When TaO(AsO4) (C2/c) is calculated with r2SCAN, the unit-cell volume is 380.5 Å³, the number of atoms in the cell is 28 and the volume per atom is 13.59 Å³. We ran PBEsol on FeCo3Al2 (P4/mmm) and found that its unit cell volume is 67.30 Å³ and its number of formula units Z is 1. We ran PBEsol on MnAuNi (I4mm) (remark: not the ground state) and found that its conventional cell volume is 80.81 Å³ and its number of formula units Z is 2. When La3FeC3 (Cmcm) is calculated with r2SCAN, the unit cell volume is 520.8 Å³ and the number of formula units Z is 4. We ran PBEsol on AgZn5AlSn (R3m) and found that its unit cell volume (hexagonal axes) is 414.5 Å³, its number of atoms in the cell is 24 and its volume per atom is 17.27 Å³. We ran PBE on cubic BaSnO3 (Pm-3m) and found that its unit cell volume is 73.48 Å³ and its number of formula units Z is 1. We ran PBEsol on MnAu2Zn (Fm-3m) and found that its volume of the conventional unit cell (16 atoms) is 246.4 Å³ and its volume per atom is 15.40 Å³. When LiTiTe2 (P-3m1) is calculated with MACE-MPA-0 (machine-learned potential), the unit cell volume is 94.57 Å³ and the number of atoms in the cell is 4. When Mg8Ag2In (Imm2) is calculated with MACE-MPA-0 (machine-learned potential), the volume of the conventional unit cell is 475.3 Å³ and the number of atoms in the cell is 22. We ran PET-MAD-S 1.6 (machine-learned potential) on Pb3CdS4 (Pmn21) and found that its volume of the unit cell is 407.5 Å³ and its number of formula units Z is 2. We ran r2SCAN on Cs11BaYZr5As12 (P1) and found that its unit cell volume (30 atoms) is 1243 Å³. When ScRh6As4 (P-6m2) is calculated with r2SCAN, the volume of the conventional unit cell is 167.4 Å³ and the number of atoms in the cell is 11.